Computed values

Formula, Space group, Case, Theory, Remark, Result
Li2YNpCl8, P2/m, -, r²SCAN+rVV10, -, effective density of valence states at 300 K 4.3e+20 per cm³; distance to the next valence band of its spin 0.15 eV; distance to the valence top of the other spin 2.46 eV
2H-MoS2, P63/mmc, electrons, r²SCAN + SOC, "The undoped crystal's own electrons and holes change the coefficient by 10 μV/K or more up to 10¹⁸ per cm³ at 900 K, and the second set's often at heavier doping and lower temperature too. Those values hang on the gap, and on giving electrons and holes the same relaxation time. r2SCAN usually makes a gap too narrow. HSE06 gives these bands a gap of 1.42 eV", Seebeck coefficient at 300 K (doping 1e+18 per cm³) -633 μV/K; Seebeck coefficient at 300 K (doping 1e+19 per cm³) -435 μV/K; Seebeck coefficient at 300 K (doping 1e+20 per cm³) -242 μV/K; Seebeck coefficient at 300 K (doping 1e+21 per cm³) -87 μV/K
Ca3SnPb2Se6, C2/m, -, rev-vdW-DF2, -, volume 28.1 Å³/atom
Mg30ZnAlO32, P4/mmm, -, r2SCAN, -, field gradient Vzz (Zn) 5.37 ×10²¹ V/m²; field gradient's asymmetry (Zn) 0.00; quadrupole coupling size (Zn) 15.8 MHz; highest NQR line (Zn) 4.75 MHz; field gradient Vzz (Al) -2.64 ×10²¹ V/m²; field gradient's asymmetry (Al) 0.00
SnPtS2Se2, C2/m, -, RPA@r²SCAN, -, formation energy -0.46 eV/atom
Mn3(AsO4)2, P21/c, -, r²SCAN+U shifted to the HSE06 gap, -, refractive index at long wavelengths 1.79; electronic permittivity 3.22; refractive index at 589 nm 1.82; birefringence at long wavelengths 0.026; birefringence at 589 nm 0.025; Abbe number 37
FrBeF3, Pnma, -, r²SCAN shifted to the HSE06 gap + SOC, -, refractive index at 589 nm (along a) 1.46; refractive index at 589 nm (along b) 1.46; refractive index at 589 nm (along c) 1.47
NiCu6Zn, P4/mmm, -, PBEsol, -, density of states within about 0.4 eV of the Fermi level 0.368 states/eV per atom
SrLaY2S4, P2/m, -, r2SCAN, -, colour CIELAB (L*) 70; colour CIELAB (a*) 2; colour CIELAB (b*) 51; colour CIELAB (C*) 51
InGaSb2, I-42d, -, r²SCAN+rVV10, -, formation energy -0.20 eV/atom
Pt2Mo-type VNi2, Immm, "+1.6% biaxial strain in the (010) plane, other dimensions held", PBEsol, without LO-TO splitting, highest zone-center phonon frequency 260 cm-1
ZnAl4P4S, R3m, on the lattice of ZnGa4P4S, r2SCAN, -, lowest optical phonon at the zone centre (negative if imaginary) 63.79 cm⁻¹
Ra2CeNbO6, C2/m, -, r²SCAN+U, -, mean Bader charge (Ra) 1.62 e; mean Bader charge (Ce) 2.07 e; mean Bader charge (Nb) 2.86 e; mean Bader charge (O) -1.36 e
ordered LiSr0.5Ca0.5Bi, P-3m1, -, r2SCAN, -, volume 27.6 Å³/atom
C10H16N2O7, P1, -, r²SCAN+rVV10, -, "electrons per atom (filled shells, N 2p) 3.8; band centre from the valence band top (filled shells, N 2p) -6.04 eV"
BePo, F-43m, -, "PBEsol, with HSE06's band energies", -, "acoustic phonons' share of the holes' resistance, to the nearest 5% 40 %; momentum relaxation time of holes 200 fs; hole mobility from full matrix elements, along the best axis 1300 cm²/(V s); size of the Seebeck coefficient with 10¹⁸ holes per cm³, by that model 330 μV/K; holes' density-of-states mass on HSE06's bands 0.43 mₑ; weighted hole mobility, the mobility times the density-of-states mass to the power 3/2 370 cm²/(V s)"
AgHg(SO4)2, C2/m, -, r2SCAN, -, field gradient Vzz (Ag) -14.6 ×10²¹ V/m²; field gradient Vzz (S) -3.38 ×10²¹ V/m²; field gradient's asymmetry (S) 0.51; quadrupole coupling size (S) 5.68 MHz; highest NQR line (S) 2.96 MHz
monoclinic LaVO4, -, -, r2SCAN, -, "electrons per atom (filled shells, O 2p) 4.7; band centre from the valence band top (filled shells, O 2p) -1.84 eV"
BaBi2O6, Fddd, -, r²SCAN + SOC, -, undoped Seebeck coefficient with scattering by density of states (900 K) -905 μV/K
K4La3InO8, R-3m, -, r2SCAN, -, electron mass (in the ab plane) 0.37 m_e; electron mass (along c) 0.57 m_e
BaNb2O6, Pbam, -, HISS, -, lowest optical phonon at the zone centre (negative if imaginary) 21.59 cm⁻¹
Y5Sc, P-62m, -, r2SCAN, -, electrons outside the atoms per formula unit 0.49
Mg4HgTe5, R-3m, at 4 GPa, TASK, -, density of states within about 0.2 eV of the Fermi level 0.065 states/eV per atom
MgPd3O6, Cmmm, at 600 K, r2SCAN, -, frequency below which heat is carried (50%) 80 cm-1; frequency below which heat is carried (90%) 286 cm-1